Formula, Space group, Functional, Result
CuPt-ordered Ga2PAs, #160, DFT (r2SCAN), cell volume V (hexagonal axes) 257.4 Å³; number of formula units Z 3
elpasolite Cs2KBiF6, -, DFT (PBE), conventional cell volume 932.8 Å³; number of atoms in the cell 40; volume per atom 23.32 Å³
Sr2CuWO6, #87, SevenNet-0 (machine-learned potential), volume of the unit cell 259.1 Å³; number of formula units Z 2
Mg2CdO3, #71, MACE-MPA-0 (machine-learned potential), cell volume 133.0 Å³; number of atoms in the cell 12; volume per atom 11.09 Å³
InPaO4, #15, DFT (r2SCAN), volume of the unit cell 309.1 Å³; number of formula units Z 4
Lu2ZnTiO6, #14, r²SCANh, unit cell volume (20 atoms) 219.8 Å³; volume per atom 10.99 Å³
SrPd5, #191, DFT-LDA, unit-cell volume (6 atoms) 105.4 Å³
NaCuH2Te2, #49, DFT (r2SCAN), conventional cell volume (12 atoms) 294.6 Å³; volume per atom 24.55 Å³